| Crystal | Symmetry | Theory | Unscreened free-electron (Drude) plasma energy [eV] | Minimum unscreened ħω_p over polarizations [eV] | Lowest plasmon excitation energy [eV] | −ε1/ε2 at 633 nm | Percentage of solar radiation absorbed by an opaque slab [%] | Fraction of daylight transmitted by a 10-nm-thick film [%] |
|---|---|---|---|---|---|---|---|---|
| Rh7Sn3 intermetallic | C2/m | r²SCAN | 2.81 | 2.43 | 17.59 | 0.19 | 36 | 15 |